crystal; symmetry; system; functional; result
Rh5Fe2Ge; No. 55; -; DFT (r2SCAN); net magnetic moment μ 1.2 μB per atom
Al3Ni2Ti; No. 123; -; DFT (r2SCAN); "free-carrier plasma energy without interband screening 4.37 eV; lowest principal unscreened plasma frequency 4.06 eV; lowest bulk plasmon energy 17.75 eV; plasmonic quality factor −ε1/ε2 at 633 nm 0.14; solar-weighted absorptance of an optically thick sample 42 %; visible light transmittance of a 10 nm film 28 %"
Sc4BN5; No. 63; -; DFT (r2SCAN); atomic volume 11 Å³ per atom
Zn15Mg2Sr2(0001); No. 166; -; DFT (r2SCAN); N2 adsorption energy ΔE_ads in the molecular state from r2SCAN -0.20 eV
La5Li5Si4N12; No. 117; phosphorus-for-silicon substitution; hybrid DFT (HSE06); "(0/+) CTL above the VBM 3.48 eV; (0/+) CTL below the CBM 0.06 eV"
WTaS4; No. 6; -; r2SCAN+rVV10; "crystal density 7.31 g/cc; decomposition energy (negative if stable) 11 meV per atom; cohesive energy per atom 5.89 eV atom⁻¹; electronic DOS g(EF) 0.33 per eV per atom"
Sr2CuB2O6; No. 14; evaluated at temperature T = 300 K; DFT (r2SCAN); "lattice thermal conductivity along the a axis within a single 100 nm grain 2.0 W m⁻¹ K⁻¹; lattice contribution to the thermal conductivity along b within one grain of size 100 nm 2.8 W m⁻¹ K⁻¹; grain-interior phonon thermal conductivity parallel to c at 100 nm grain size 2.7 W m⁻¹ K⁻¹"
Rb2Co[B6O7(OH)6]2·4H2O; No. 2; -; r2SCAN+U; "per-atom electron population of the occupied Rb(4p) states 6.0; VBM-referenced center of mass of the occupied Rb 4p partial DOS -8.78 eV; per-atom electron population of the occupied Co(3d) states 7.2; VBM-referenced center of mass of the occupied Co 3d partial DOS -1.93 eV; per-atom electron population of the occupied H(1s) states 0.4; VBM-referenced center of mass of the occupied H 1s partial DOS -7.18 eV"
SnNiSb2S6; No. 14; -; r2SCAN+rVV10; "crystal density 4.86 g/cc; cohesive energy per atom 3.62 eV atom⁻¹"
Ti8MnAl2; Immm; -; DFT (r2SCAN); "⟨V_Bader⟩(Ti) 13.9 Å³; ⟨V_Bader⟩(Mn) 22.1 Å³; ⟨V_Bader⟩(Al) 23.6 Å³"
NiMgO3(10-14); No. 148; O termination above 2 O; r2SCAN+U; outward displacement of the outermost O atoms relative to the slab centre -0.07 Å
AlGa4Mn; No. 140; -; DFT (r2SCAN); "manganese 3d density of states at the Fermi energy per eV per manganese atom 0.74; gallium 4s density of states at the Fermi energy per eV per gallium atom 0.055; gallium 4p density of states at the Fermi energy per eV per gallium atom 0.30; aluminum 3p density of states at the Fermi energy per eV per aluminum atom 0.13"